Formula	Space group	System	Theory	Result
rock-salt calcium telluride	-	-3% (111) biaxial strain	DFT (PBEsol)	polycrystalline longitudinal sound velocity 4.245 km s⁻¹; transverse acoustic velocity v_T in polycrystalline form 2.438 km s⁻¹; Debye temperature from elastic wave velocities 259.3 K
chromium sulfur bromide (CrSBr)	Pmmn	-	r2SCAN, averaged at 300 K	⟨m_h*⟩ 1.10 m_e